Calculated properties

* Ag2ZnF5 (Cc): DFT-r2SCAN magnetization M 0.1 Bohr magnetons per atom